## Ca₃GeO₅ in P4̄3m, #215
HSE06 results
cell volume V: 129.5 Å³
number of formula units Z: 1
volume per atom: 14.39 Å³

## rhombohedral cesium germanium bromide
PET-MAD-S 1.6+D3(BJ) (machine-learned potential) results
cell volume V (hexagonal axes): 527.9 Å³
number of atoms in the cell: 15